Q: What does r2SCAN give for CaNi2Zn3 (P6/mmm)?
A: The total magnetic moment per formula unit is 0.00 μB.